| Compound | Space group | Method | Refractive index (589 nm, 19° from c) | Refractive index nb at 589 nm | Principal refractive index at 589 nm (40° from a) |
|---|---|---|---|---|---|
| PdV2O6 | C2/m | r2SCAN shifted to the HSE06 gap | 2.74 | 2.84 | 3.51 |